Computed values

CuPt (P4/mmm, No. 123), on the lattice of PtPd; PBEsol; ab-plane electron-phonon resistivity at 300 K: 10.82 uOhm cm; c-axis electron-phonon resistivity at 300 K: 14.99 uOhm cm; electron-phonon coupling strength λ: 0.407; electron mean free path at 300 K: 7.908 nm
SnO glass (atomic ratio Sn:O = 33.3:66.7), Ge replacing Sn, mean over sites; HSE06 (remark: this method failed its lab check; a learned potential made the glass; only 2 of 6 sites gave a value); (0/−2) CTL above the VBM: 3.54 eV; (0/−2) CTL below the CBM: -1.16 eV
Br3IMn2 (P-3m1, No. 164); r2SCAN+U+rVV10; energy separation to the next valence band of the same spin: 0.00 eV
Sm2Ni2In (Cmmm); r2SCAN; reflectance at 450 nm: 51 %; reflectance at 550 nm: 54 %; reflectance at 633 nm: 57 %; reflectance at 650 nm: 57 %
GePtU (Imm2, No. 44); r2SCAN; per-atom electron population of the occupied U(6d) states: 2.7; barycentre of the filled part of the U 6d band referenced to the Fermi energy: -3.27 eV; per-atom electron population of the occupied U(5f) states: 2.9; barycentre of the filled part of the U 5f band referenced to the Fermi energy: -0.81 eV; per-atom electron population of the occupied Pt(5d) states: 8.8; barycentre of the filled part of the Pt 5d band referenced to the Fermi energy: -3.99 eV
K4La3PuTe8 (R-3m, No. 166); r2SCAN+rVV10; opposite-spin valence band edge below the VBM: 0.40 eV; spin splitting between the conduction band edges: 0.75 eV
Hg4Se4TeZn (Imm2, No. 44), +1% biaxial strain in the (001) plane; r2SCAN; d_max from Hg to its first coordination shell: 2.813 Å; strain along the (001) plane normal: -1.443 %
F7In3Si (Cm, No. 8); r2SCAN+rVV10; per-atom electron population of the occupied F(2p) states: 5.6; F 2p-band center vs. VBM (occupied states): -5.37 eV
Ho2S4Zn (Pnma, No. 62); r2SCAN; r.m.s. amplitude of vibration of holmium parallel to the a axis at 298 K: 0.094 Å; b-axis RMS displacement of Ho at 298 K: 0.091 Å; root mean square atomic displacement (Ho, ∥ c, 298 K): 0.097 Å; r.m.s. amplitude of vibration of zinc parallel to the a axis at 298 K: 0.122 Å; b-axis RMS displacement of Zn at 298 K: 0.121 Å; root mean square atomic displacement (Zn, ∥ c, 298 K): 0.087 Å
Td-MoTe2/single-layer MoSe2; r2SCAN+rVV10 with HSE06 band edges (remark: this method failed a lab check: a barrier's change between two contacts, against spectra); n-type SBH: 0.959 eV; p-type SBH: 0.846 eV
AgO10V4 (P1, No. 1); r2SCAN+U; elastic modulus c45: -2.4 GPa; elastic modulus c46: -3.0 GPa; elastic modulus c56: 0.5 GPa
B3H12U (Fm-3c, No. 226); r2SCAN; CBM effective mass: 0.81 m0